With r2SCAN meta-GGA, we obtain for Ta14AuS2 in R-3 a DOS at E_F with SOC of 0.68 per eV per atom.

With r2SCAN meta-GGA, we obtain for a 2D sheet of Bi2In2Sb2Te9 in Cm (1 monolayer) (remark: doubtful) a CBM depth below vacuum of 4.79 eV.